First-principles data

Ba2SiSe4 (Ama2) by r2SCAN+rVV10 → splitting of the top two valence bands 0.00 eV
C15H24N2O4 (No. 1) by r2SCAN+rVV10 → splitting of the top two valence bands 0.23 eV
C8H10N4O2 (No. 2) by r2SCAN+rVV10 → splitting of the top two valence bands 0.17 eV
FrTl5Br6 (C2/m) by r2SCAN+rVV10 → splitting of the top two valence bands 0.26 eV
C16H20F12O4 (No. 2) by r2SCAN+rVV10 → splitting of the top two valence bands 0.01 eV
C8H8Cl2O6 (No. 14) by r2SCAN+rVV10 → splitting of the top two valence bands 0.08 eV
Na2CaV4O12 (No. 125) by DFT-r2SCAN → splitting of the top two valence bands 0.00 eV
SnGe4O9 (No. 5) by DFT-r2SCAN → splitting of the top two valence bands 0.73 eV